Computed values

Task: estimate the r2SCAN meta-GGA result for NbPd₁₂Ti₃ in P4/mmm.
Answer: Fermi-level density of states 0.59 per eV per atom

Task: estimate the r2SCAN meta-GGA result for Hf₂MgSc₄ in R3̄m.
Answer: Fermi-level density of states 0.72 per eV per atom

Q: What does r2SCAN meta-GGA give for Ga₂Mg₃Pd₄ in P3̄m1?
A: The Fermi-level density of states is 0.36 per eV per atom.

Q: What does r2SCAN meta-GGA give for Pd6SnBi2 in I4mm?
A: The Fermi-level density of states is 0.37 per eV per atom.